Q: What does r²SCAN give for CeNi3Al6 [P6/mmm]?
A: The net magnetic moment μ is 0.03 Bohr magnetons per atom.

Task: estimate the r2SCAN+rVV10 result for ThSb2N [I4/mmm].
Answer: net magnetic moment μ 0.00 Bohr magnetons per atom

Task: estimate the HSEsol result for ScHS [P6_3/mmc].
Answer: net magnetic moment μ 0.00 Bohr magnetons per atom

Task: estimate the r2SCAN+rVV10 result for In3AlSe6 [Pm].
Answer: net magnetic moment μ 0.00 Bohr magnetons per atom

Q: What does HSE give for Li4CuAlSe4 [I-42m]?
A: The net magnetic moment μ is 0.00 Bohr magnetons per atom.

Task: estimate the GGA-PBE result for Rb3Mn2Cl7 [I4/mmm].
Answer: net magnetic moment μ 0.00 Bohr magnetons per atom

Q: What does r2SCAN+U give for LaNiF6 [P-1]?
A: The net magnetic moment μ is 0.00 Bohr magnetons per atom.

Q: What does r²SCAN give for ScMnBe4 [P6_3mc]?
A: The net magnetic moment μ is 0.00 Bohr magnetons per atom.